Crystal  Space group  Functional  Shear modulus G [GPa]  E-modulus [GPa]
MnAu2  I4/mmm  DFT-r2SCAN  33  92
TiNiSi-type LaPdSn  -  DFT-r2SCAN  29  77
C15 ScCo2  -  DFT-PBE  49.3  133
YbZnPb  P63mc, hexagonal  DFT-r2SCAN  33.7  83
Li4UO5  I4/m  r²SCAN+rVV10  58  144
ScPd  Pnma  DFT-r2SCAN  33  90
KRh2P2  I4/mmm, tetragonal  DFT-r2SCAN  37  92
LiYbSb  Pnma, orthorhombic  DFT-r2SCAN  31.8  75
UCo  Pmma, orthorhombic  DFT-r2SCAN  69.3  175
LiSiON  Pca21, orthorhombic  DFT-PBE  83  196
BiSbO4  P2/c  DFT-r2SCAN  61  159
D019 Ti3In  P63/mmc, hexagonal  DFT-r2SCAN  49  130
ZrNb2O6  P42/mnm, tetragonal  DFT-PBE  82  218
trirutile lithium hexafluorotitanate  -  DFT-r2SCAN  33.2  83
B2 europium telluride  -  DFT-r2SCAN  14  38
W3Os4B3  P63mc, hexagonal  DFT-r2SCAN  114.2  310